Crystal, Space group, Functional, Result
Mn2NiO18V6, "P-1, triclinic", PBE+U, cell volume 326.4 Å³; number of formula units Z 1
Li2ThSnSe4, P2/m, PBEsol, cell volume (Z = 1) 191.8 Å³
germanium-III, -, PET-OMat-S (machine-learned potential), cell volume 260.0 Å³; number of atoms in the cell 12
La8Au2Ag, C2/m, r2SCAN, cell volume (Z = 2) 697.1 Å³